Calculated properties

HfTiRhIr (space group F4̄3m) by DFT-r2SCAN (remark: elastically unstable) → theoretical density 13.4 g/cm3
Nb₄CuSi (space group P4/mcc) by r2SCAN+rVV10 → modulus of rigidity 96 GPa, E-modulus 248 GPa
Mg₃Au₂In (space group P4/mmm) by MACE-MPA-0 (machine-learned potential) → incompressibility 54 GPa
CsSm₂AgS₄ (space group Cmcm) by r2SCAN+rVV10 (remark: 4f levels left out) → calculated bandgap 1.6 eV